First-principles data

## K2SrSnTe4 [I-42m]
DFT-PBEsol results
conventional cell volume (Z = 2): 559.7 Å³

## tetragonal BaTiO3 [P4mm]
DFT-HSE06 results
conventional cell volume (5 atoms): 64.55 Å³
volume per atom: 12.91 Å³

## cubic CsPbBr3
DFT-PBEsol results
conventional cell volume: 201.9 Å³
number of formula units Z: 1
volume per atom: 40.38 Å³

## wurtzite InP [P63mc]
DFT (LDA) results
conventional cell volume: 98.63 Å³
number of atoms in the cell: 4

## Nb8Ta3W [C2/m]
SevenNet-l3i5 (machine-learned potential) results
conventional cell volume (Z = 2): 437.5 Å³

## ZrVAs [Pnma]
DFT-r2SCAN results
conventional cell volume: 200.2 Å³
number of atoms in the cell: 12

## B8 AlAs
GFN1-xTB (tight binding) results
remark: doubtful: it relaxed to a cell whose proportions differ from the given one's by over 8%
conventional cell volume (Z = 2): 66.99 Å³

## Sr3CdF8 [I4/mmm]
DFT-r2SCAN results
conventional cell volume (Z = 2): 368.4 Å³

## elpasolite Cs2NaLuF6
DFT-PBE results
conventional cell volume: 766.4 Å³
number of atoms in the cell: 40

## Lu4NO3 [Pm-3m]
r2SCAN+rVV10 results
conventional cell volume (8 atoms): 102.6 Å³
volume per atom: 12.83 Å³

## InAl3O6 [R32]
DFT-PBE results
conventional cell volume (hexagonal axes): 588.0 Å³
number of formula units Z: 6

## Ru8CuAl [P2/m]
DFT-r2SCAN results
conventional cell volume: 268.6 Å³
number of atoms in the cell: 20
volume per atom: 13.43 Å³